Computed values

According to r²SCAN+U, CuNi2TeO6 (#1) has an energy above the convex hull of 26 meV/atom, a volumetric mass density of 6.37 g cm⁻³ and a SOC-corrected formation energy of -1.133 eV atom⁻¹.
At the r2SCAN meta-GGA level, Zr5MoRu4 (#123) shows an elastic tensor component C11 of 330 GPa, an elastic tensor component C12 of 120 GPa, an elastic tensor component C13 of 104 GPa, an elastic tensor component C33 of 337 GPa, an elastic tensor component C44 of 63.5 GPa and an elastic tensor component C66 of 64.5 GPa.
According to HSE06 hybrid DFT, a (100)-oriented surface of cotunnite-type CaH2 (#62) (outermost layer H, subsurface H and Ca, from the bulk band edges) has an E_vac − E_VBM of 5.9 eV.
According to GGA-PBEsol, Ta7Pd6 (#166) has a volumetric mass density of 15.03 g cm⁻³, an average nearest-neighbor distance ⟨d_NN⟩ of 2.651 Å, a lattice parameter along the a axis of 5.142 Å, a unit cell dimension c of 27.58 Å and an avg. NN distance at the Pd site (12 neighbors) of 2.787 Å.